Calculated properties

Compound  Space group  Case  Theory  Result
orthorhombic intermetallic Sr<sub>3</sub>Au<sub>3</sub>Zn<sub>8</sub>  Immm  -  r²SCAN  plasma energy ħω_p 4.61 eV; root-mean-square Fermi velocity 6.42 ×10⁵ m/s; ρλ 16.0 ×10⁻¹⁶ Ω m²; ħω_p,min 4.20 eV; plasma frequency along the direction where it is highest 5.03 eV; ρλ along the most favorable axis 13.1 ×10⁻¹⁶ Ω m²
K2TiO3  Cmcm  Cl on O's site, site 4c at 0 0.84 0.25  r2SCAN with HSE06 band edges  number of unpaired spins in charge state +1 0.00; number of unpaired spins in charge state 0 1; number of unpaired spins in charge state -1 0.00
tetragonal LiScO<sub>2</sub> (lithium scandium oxide)  I4<sub>1</sub>/amd  -  r²SCAN  energy separation between the two highest valence bands 0.00 eV
L12 TiCo3  Pm-3m  -  r²SCAN  total magnetic moment per atom 0.71 Bohr magnetons per atom
G-phase Nb<sub>6</sub>Ni<sub>16</sub>Ge<sub>7</sub>  -  -  r²SCAN  resistivity ρ at 300 K 96.0 μΩ·cm
trigonal HfZr<sub>3</sub>SSe<sub>7</sub>  P3m1  -  rVV10  isotropic shear modulus μ (Hill approximation) 22.83 GPa; Young's modulus (Voigt–Reuss–Hill average) 56.57 GPa; C<sub>11</sub> 110.7 GPa; C<sub>12</sub> 24.40 GPa; C<sub>13</sub> 11.70 GPa
tetragonal intermetallic YZrGa  P4/nmm  -  r²SCAN  avg. Bader charge (Y) 1.54 e; avg. Bader charge (Zr) 0.50 e; avg. Bader charge (Ga) -2.04 e
LiScSiO4  Pnma  -  GW (G0W0@r2SCAN)  theoretical bandgap energy 8.13 eV